First-principles data

| Crystal | Space group | Method | Remark | Formation energy from the elements [eV per atom] |
|---|---|---|---|---|
| Al4 Mg1 Na6 O36 Si13 | C2, no. 5 | r2SCAN | - | -3.0 |
| Mo4 Nb2 Ta1 W4 | C2/m, no. 12 | r2SCAN | - | -0.1 |
| Hf3NiIr2ZnAl2 | Amm2 | r2SCAN | - | -0.8 |
| Sb2 Se5 | Fdd2, no. 43 | optB88-vdW | doubtful: it includes the strain energy of another functional's geometry | 0.0 |